Calculated properties

When the (1 0 0) surface of Cr6PdGa4 intermetallic [Cmc2_1] is calculated with r2SCAN, the specific surface energy is 1.54 J m⁻².